DFT results

r²SCAN gives the GaZnY(0001) surface (space group P63/mmc, #194) (top layer ZnGa, then Y) a work function of 4.4 eV.

r²SCAN predicts that the Cr2LaSi2C(1 0 1) surface (space group P4/mmm, #123) (top layer CrC, then Si) has a work function of 4.6 eV.

r²SCAN gives the (100) surface of Cr (space group Pm-3n) (ending in Cr over 3 Cr) a work function of 4.3 eV. Experimentally, Cr (Im-3m) has a work function of 4.46 eV (single crystal, (100) face).

r²SCAN+rVV10 predicts that the Al2NiZr(1 7 0) surface (space group Cmcm, #63) (without spin polarization) has a work function of 3.7 eV.

HISS+SOC gives a thin (110)-oriented layer of SnIrHf (ca. 9 Å thick, outermost iridium exchanged for ruthenium) (remark: doubtful: this k-mesh is coarse for a metal) a work function of 3.9 eV.

r²SCAN predicts that the Mo2ZrSiC4(11-20) surface (space group P3m1, #156) (3.4 Å thick layer) has a work function of 3.6 eV.

r²SCAN predicts that the Rh7La8(0001) surface (space group P-3m1, #164) has a work function of 2.9 eV.

r²SCAN+rVV10 predicts that the AuY3O(1 2 1) surface (space group Pnma, #62) has a work function of 2.8 eV.

r²SCAN+rVV10 predicts that the (101) surface of Eu4As2O (space group I4/mmm) (ending in half a plane of EuO over Eu) has a work function of 2.4 eV.

r²SCAN gives the (0001) surface of Mg2NbRh3 (space group P-3m1) (ending in half a plane of Rh over Mg) a work function of 4.0 eV.

r²SCAN predicts that the Al3Co2Fe(0 0 1) surface (space group P4/mmm, #123) (top layer Fe, then Al) has a work function of 4.3 eV.

r²SCAN predicts that the Ga6Co5Mn(0 0 1) surface (space group Immm, #71) (18.0 Å thick layer) has a work function of 4.6 eV.